## Sr2NiPtO6 (space group P2_1/c, #14)
r2SCAN+U results
DOS at EF with SOC: 0.30 per eV per atom

## VFeRuPt (space group Pmmm, #47)
r²SCAN results
DOS at EF with SOC: 0.70 per eV per atom
cohesive energy per atom with spin-orbit coupling (SOC): 5.46 eV/atom